## B2 MgAu
vdW-DF-cx results
volume of the conventional unit cell (Z = 1): 34.86 Å³

## Cu3 O14 P4 (space group P2₁/c, No. 14)
r2SCAN results
volume of the conventional unit cell (42 atoms): 515.3 Å³

## cesium cadmium hydride (CsCdH₃) (space group Pm-3m, No. 221)
PW91 results
volume of the conventional unit cell: 80.30 Å³
number of formula units Z: 1

## Ba1 H1 Lu1 O2 (space group P1, No. 1)
r2SCAN results
volume of the conventional unit cell: 316.2 Å³
number of formula units Z: 4

## As35 Ga18 In17 Mn1 Se1 (space group Pm, No. 6)
r²SCAN+rVV10 results
volume of the conventional unit cell: 1809 Å³
number of formula units Z: 1
volume per atom: 25.12 Å³

## zirconium titanium silicide (ZrTi₃Si₄) (space group Pmmm, No. 47)
LDA results
volume of the conventional unit cell: 117.2 Å³
number of formula units Z: 1
volume per atom: 14.65 Å³

## BaAlSiH (space group P3m1)
PET-MAD-S 1.6 (machine-learned potential) results
volume of the conventional unit cell: 84.60 Å³
number of atoms in the cell: 4

## Hf3W2Ga3H (space group P63/mcm)
r2SCAN results
volume of the conventional unit cell: 279.4 Å³
number of formula units Z: 2

## magnesium mercury oxide (Mg₅HgO₆) (space group C2/m, No. 12)
HSE06 results
volume of the conventional unit cell: 245.4 Å³
number of atoms in the cell: 24
volume per atom: 10.23 Å³

## manganese aluminum silicide (MnAl₂Si) (space group P4₂/mnm, No. 136)
r2SCAN results
volume of the conventional unit cell (16 atoms): 241.6 Å³

## strontium copper oxide (Sr₁₆Cu₈O₂₃) (space group P-1, No. 2)
r²SCAN+U results
volume of the conventional unit cell (47 atoms): 696.5 Å³

## lithium iron selenide (LiFeSe₂) (space group R3m, No. 160)
r²SCAN+rVV10 results
volume of the conventional unit cell (hexagonal axes): 264.0 Å³
number of formula units Z: 3
volume per atom: 22.00 Å³

## Ge1 Si1 Ta2 (space group Pmm2, No. 25)
PBE results
volume of the conventional unit cell: 66.18 Å³
number of formula units Z: 1
volume per atom: 16.55 Å³

## thallium niobium bromide (Tl₂Nb₃Br₉) (space group C2/m, No. 12)
HSEsol results
volume of the conventional unit cell: 1631 Å³
number of atoms in the cell: 56

## RbAgAlF6 (space group C2)
r2SCAN results
volume of the conventional unit cell: 306.6 Å³
number of atoms in the cell: 18

## lead magnesium sulfide (Pb₄MgS₅) (space group R-3m, No. 166)
PBEsol results
volume of the conventional unit cell (hexagonal axes): 721.7 Å³
number of atoms in the cell: 30
volume per atom: 24.06 Å³